First-principles data

r2SCAN gives Pd2AgAu (P2/m) a lowest ω_opt(Γ) (< 0 if imaginary) of 77.31 cm^-1.